Computed values

Free carriers (electrons) in CaCuSb (P6_3/mmc) was studied in r2SCAN with spin–orbit coupling (remark: The undoped crystal's own electrons and holes change the coefficient by 10 μV/K or more up to 10²⁰ per cm³ at 300 K, up to 10²¹ at 600 K and up to 10²¹ at 900 K, and the second set's often at heavier doping and lower temperature too. Those values hang on the overlap, and on giving electrons and holes the same relaxation time. r2SCAN can close a real gap. HSE06 gives these bands a gap of 0.11 eV), where its highest power factor over relaxation time (with a coefficient of at least 100 microvolt per K, 300 K) equals 35 ×10¹⁰ W/(m K² s).
SnN2F4 (P-1) was studied in r2SCAN+rVV10 (remark: has imaginary modes), where its most imaginary phonon frequency equals -17 cm-1 and its highest phonon frequency equals 2413 cm-1.
KInC2O6 (R-3) was studied in HISS, where its calculated smallest direct gap equals 7.269 eV.
La2Mg4FeCu (Amm2) was studied in r²SCAN, where its mean Bader charge (La) equals 0.98 e, its mean Bader charge (Mg) equals 0.90 e, its mean Bader charge (Fe) equals -2.98 e and its mean Bader charge (Cu) equals -2.59 e.